Simulation summary

compound, space group, case, theory, remark, result, observed
AmRbCl6, "C2/m, no. 12", -, r2SCAN+rVV10, -, theoretical Eg (direct) 0.63 eV; theoretical band gap with SOC 0.65 eV, -
Al3Fe, "Cmcm, no. 63", -, r²SCAN, -, interband contribution to ε2 at 0.5 eV 25; interband contribution to ε2 at 0.75 eV 29; interband contribution to ε2 at 1 eV 23; interband contribution to ε2 at 1.25 eV 18; interband contribution to ε2 at 1.5 eV 12; interband contribution to ε2 at 2 eV 11, -
TiNaO2, "C2/m, no. 12", -, r2SCAN+U, -, hole eff. mass (b direction) 4.0 m0; hole effective mass at 25° from the a* axis 14 m0; hole effective mass at 25° from the c axis 21 m0, -
CdI2-type CoBr2, -, -, GGA-PBE, -, a-axis lattice constant 3.763 Å; c-axis lattice parameter 7.009 Å, a = 3.728 Å (CdI2 type)
scheelite YbPO4, -, absolute temperature 300 K, r²SCAN, -, phonon frequency below which 50% of the heat is carried for a grain size of 100 nm 87 cm⁻¹; phonon frequency below which 90% of the heat is carried for a grain size of 100 nm 328 cm⁻¹, -
CaLa2S4, Pnma, -, r2SCAN with spin–orbit coupling, -, VB spin splitting 0.00 meV; spin-splitting coefficient αVB 0.00 eV Å; magnitude of the conduction-band spin splitting 0.00 meV; conduction-band spin-splitting constant α 0.00 eV Å, -
AlCdRbF6, "Imma, no. 74", -, r²SCAN, -, F 2p electron count per atom (filled states) 5.7; centre of gravity of the occupied F 2p states with respect to the top of the valence band -2.06 eV, -
Rb3Pm2DyTe6, C2/m, -, r2SCAN+rVV10, -, energy separation between the two highest valence bands 0.00 eV, -
GaYBa2O5, "P21/c, no. 14", -, r²SCAN, -, average Bader volume per Ba atom 24.4 Å3; average Bader volume per Y atom 12.3 Å3; average Bader volume per Ga atom 9.2 Å3; average Bader volume per O atom 15.7 Å3, -
OsTl3F8, "P63mc, no. 186", -, r²SCAN, -, closest Os–F contact distance 1.89 Å; closest Tl–F contact distance 2.51 Å, -
WNbTa2C3, "R3m, no. 160", -, r²SCAN, -, resistivity ρ at 300 K 43.3 μΩ-cm, -
CuNb3O8, P21/c, "(001) surface, ending in O over O", r²SCAN, -, direction-averaged surface stress (tensile positive) -0.9 N/m, -
Pt3MgO6, "Cmmm, no. 65", absolute temperature 600 K, r²SCAN, -, phonon frequency at which cumulative κ_lat reaches 50% of the total 77 cm⁻¹; phonon frequency at which cumulative κ_lat reaches 90% of the total 204 cm⁻¹, -
AuPd4La2Si3, "P-4m2, no. 115", -, r²SCAN, -, interband contribution to ε2 at 0.5 eV 77; interband contribution to ε2 at 0.75 eV 49; interband contribution to ε2 at 1 eV 28; interband contribution to ε2 at 1.25 eV 22; interband contribution to ε2 at 1.5 eV 15; interband contribution to ε2 at 2 eV 13, -
Al4Fe3Mn2, "P-3m1, no. 164", -, r²SCAN, -, "maximum local magnetic moment 3.29 μB; magnetisation μ0M 1.33 T; absolute spin polarisation at the Fermi level 31 %; lowest energy among non-FM spin configurations, referenced to FM 73 meV per magnetic atom", -
Ni2ZnSi2, "I4/mmm, no. 139", -, TM, -, theoretical electronic band gap 0.00 eV, -
KLiBeF4, P63, electrons, r2SCAN with spin–orbit coupling, -, peak thermoelectric power factor per relaxation time at 300 K 3.4 ×10¹⁰ W/(m K² s); peak thermoelectric power factor per relaxation time at 600 K 9.6 ×10¹⁰ W/(m K² s), -
Al5InP3Sb3, "P3m1, no. 156", -, HSE, -, mean atomic volume 25.5 A^3/atom, -
NbLaCa2O6, "Pc, no. 7", "substitutional F on the O site, crystallographic site 2a located at 0.97, 0.47, 0.81", r2SCAN with HSE06 band edges, further charges may be stable, (0/+) level relative to the valence band maximum 4.22 eV, -
Na2S2O8, "P-1, no. 2", -, r²SCAN, -, energy above the convex hull 74 meV/atom; cohesive energy per atom 4.10 eV/atom; crystallographic density Dx 2.58 g/cm³, density 2.4 g/cm³ (298 K)
Al2Au2Co, "I4/mmm, no. 139", -, AM05, -, DOS near EF (about ±0.2 eV) 1.003 states/eV per atom; spin polarization P close to the Fermi level -63.32 %; largest local spin magnetic moment μ_spin 1.646 μB, -
HfCr2Tl3S6, "C2/m, no. 12", -, r²SCAN, -, Vzz at the Cr nucleus -0.34 ×10²¹ V/m²; ηQ(Cr) 0.45; magnitude of the Cr quadrupole coupling constant 1.22 MHz; highest NQR transition frequency for Cr 0.631 MHz; Vzz at the Hf nucleus 3.90 ×10²¹ V/m²; ηQ(Hf) 0.11, -
HfSe2, "P-3m1, no. 164", temperature: 300, Boltzmann equation in the hybrid HSE06+D3, -, "average κL at 300 K (HSE06, BTE) 9.30 W m-1 K-1; HSE06 Boltzmann-transport lattice thermal conductivity κl along the poorest-conducting direction at 300 K 3.21 W m-1 K-1; ratio of κL along the most conductive direction to that along the least conductive at 300 K (Boltzmann transport, HSE06) 3.85; mean frequency-normalised phonon linewidth at 300 K from HSE06 Boltzmann transport 2.19 %; κC/(κP + κC) at 300 K (phonon BTE, HSE06) 0.75 %", -
Hf2ScN3, "I4/mmm, no. 139", spin-orbit: if heavy, "the Boltzmann equation for a metal (on r2SCAN's electron-phonon coupling, with PBEsol's spin-orbit correction)", -, "phonon-limited electrical resistivity at 300 K (r2SCAN, including any spin-orbit correction) 12.64 μΩ-cm; phonon-limited resistivity at 300 K along the most conductive direction (r2SCAN, with any spin-orbit correction) 11.98 μΩ-cm; ratio of worst-direction to best-direction resistivity in r2SCAN, after any SOC correction 1.19; electronic mean free path ℓ at T = 300 K from r²SCAN, with any spin–orbit coupling correction included 8.5 nm; electron transport relaxation time τtr at 300 K (Drude model, r2SCAN, incl. any SOC correction) 7.9 fs; electrical resistivity of a square nanowire 8 nm wide at 300 K (r2SCAN, with any SOC correction) 22.7 μΩ-cm", -
Fm-3m ThN(100) on Pnma Sb2S3(100), -, -, r2SCAN+rVV10, this method failed a lab check: work of separation, ideal work of separation 1.82 J/m^2, -
V2Zn3O8, "Cmce, no. 64", -, r²SCAN, -, energy separation between the two highest valence bands 0.07 eV, -
Sc2Mg3O6, "R3m, no. 160", -, r²SCAN, -, theoretical electronic band gap 3.02 eV, -
Pb4Te2SeS, P2/m, -, r2SCAN+rVV10 shifted to the HSE06 gap, -, "RI (λ = 589 nm, ⊥ ab plane) 6.19; refractive index for 589 nm light polarised parallel to the b-axis 6.50; refractive index along the a axis at 589 nm 6.50", -
Zn11Ca, "I41/amd, no. 141", -, r²SCAN, -, pressure derivative of the highest mode frequency 5.1 cm-1/GPa; γi of the highest-frequency mode 1.85; γ_min for phonon modes with ω ≥ 50 cm-1 1.3; bulk modulus B 85 GPa, -
IrPd2Al4, Cmmm, -, r²SCAN, -, orbital-resolved DOS at EF for Ir 5d (eV⁻¹ per Ir atom) 0.32; orbital-resolved DOS at EF for Pd 4d (eV⁻¹ per Pd atom) 0.16; orbital-resolved DOS at EF for Al 3p (eV⁻¹ per Al atom) 0.23, -
AlZn2MgBa, "I4mm, no. 107", -, r²SCAN, -, worst-axis resistivity scaling figure of merit ρ0 × λ 18.1 ×10⁻¹⁶ Ω m², -
Ge3Si5, "R3m, no. 160", uniaxial strain ∥ [0001]: -1.6%, GGA-PBEsol, -, lowest zone-center optical phonon frequency (negative if imaginary) 57.23 cm⁻¹, -